First-principles data

Calculations on Y3Pd2Ga3Ge in P-62m with r²SCAN (remark: metallic, and in good metals electrons carry most of the heat) yield a B/G ratio of 2.02, a P-wave velocity VP of 4.69 km/s, a transverse speed of sound of 2.56 km/s, an average acoustic velocity of 2.86 km/s, a Debye temperature of 313 K and a lower limit of lattice thermal conductivity of 0.74 W/mK.
Calculations on ZrTe3 in P21/m (at T = 600 K) with r2SCAN+rVV10 yield a median group velocity of heat-carrying phonons along the direction of highest thermal conductivity of 1.6 km/s and a median heat-carrier lifetime in the most thermally conductive direction of 8.6 ps.